DFT results

VTi2CN2 (space group I4mm, No. 107) was studied in PBE, where its N(E) within ~0.2 eV of EF equals 0.458 states/eV per atom.
fcc Pd (pressurized to 8 GPa) was studied in rSCAN, where its N(E) within ~0.2 eV of EF equals 1.934 states/eV per atom and its avg. Fermi velocity vF equals 3.122 10⁵ m/s.
B11 AgZr (pressurized to 6 GPa) was studied in LDA, where its N(E) within ~0.2 eV of EF equals 0.539 states/eV per atom and its avg. Fermi velocity vF equals 5.185 10⁵ m/s.
Within PBEsol, MoNbN2 (space group Pmm2, No. 25) (constrained to the WMoN2 lattice) is found to have a N(E) within ~0.2 eV of EF of 0.375 states/eV per atom, an avg. Fermi velocity vF of 4.907 10⁵ m/s, a ħω_p (directional average) of 5.223 eV and an orientationally averaged ρλ figure of merit of 10.04 10⁻¹⁶ Ω m².
Within PBE, rock-salt ZrN (space group Fm-3m) (at 2.5 GPa) is found to have a N(E) within ~0.2 eV of EF of 0.318 states/eV per atom and an avg. Fermi velocity vF of 10.64 10⁵ m/s.
A 2D slab of AlIn3Sb2Bi2 (space group Fmm2, No. 42) (1 ML) was studied in vdW-DF2, where its N(E) within ~0.2 eV of EF equals 0.389 states/eV per atom.
kotulskite (PdTe) (space group P63/mmc) (-0.75% biaxial strain in the (0001) plane) was studied in RPBE, where its N(E) within ~0.2 eV of EF equals 0.486 states/eV per atom and its avg. Fermi velocity vF equals 6.002 10⁵ m/s.
Cu2La (space group P6/mmm, No. 191) was studied in LDA (VWN), where its N(E) within ~0.2 eV of EF equals 0.611 states/eV per atom and its avg. Fermi velocity vF equals 5.430 10⁵ m/s.
Within PBEsol, C15 CaNi2 (space group Fd-3m) is found to have a N(E) within ~0.2 eV of EF of 0.906 states/eV per atom, a ħω_p (directional average) of 3.252 eV and an orientationally averaged ρλ figure of merit of 11.58 10⁻¹⁶ Ω m².
AlMg (space group Fd-3m, No. 227) (constrained to the LiAl lattice) was studied in RPBE+SOC, where its N(E) within ~0.2 eV of EF equals 0.407 states/eV per atom.
Within LDA (VWN), CaF2-type CoSi2 (pressurized to 20 GPa) is found to have a N(E) within ~0.2 eV of EF of 0.307 states/eV per atom and an avg. Fermi velocity vF of 8.043 10⁵ m/s.
ε-TiH2 (space group I4/mmm, No. 139) was studied in WC, where its N(E) within ~0.2 eV of EF equals 0.380 states/eV per atom.
CuWTa2 (space group P4/mmm, No. 123) was studied in PBEsol, where its N(E) within ~0.2 eV of EF equals 0.859 states/eV per atom, its avg. Fermi velocity vF equals 3.194 10⁵ m/s, its G_VRH equals 71.56 GPa, its VRH-averaged elastic modulus E equals 194.1 GPa, its elastic modulus C11 equals 323.4 GPa and its elastic modulus C12 equals 207.9 GPa.
Within PBE, PdSe (space group P42/mmc) is found to have a N(E) within ~0.2 eV of EF of 0.241 states/eV per atom and an avg. Fermi velocity vF of 2.879 10⁵ m/s.
Within PBEsol, NbTaN2 (space group P4/mmm, No. 123) is found to have a N(E) within ~0.2 eV of EF of 0.462 states/eV per atom, a ħω_p (directional average) of 10.25 eV, an ωp (basal plane) of 10.43 eV, a Drude ħω_p (c-axis component) of 9.865 eV, an orientationally averaged ρλ figure of merit of 4.774 10⁻¹⁶ Ω m² and a bulk resistivity × MFP, basal plane of 4.633 10⁻¹⁶ Ω m².
SnCa (space group Cmcm, No. 63) was studied in PBE, where its N(E) within ~0.2 eV of EF equals 0.486 states/eV per atom.